Simulation summary

MACE-MPA-0 (machine-learned potential) run on trigonal Ba₂MgAu [P3m1] finished: unit-cell volume (Z = 1) = 176.2 Å³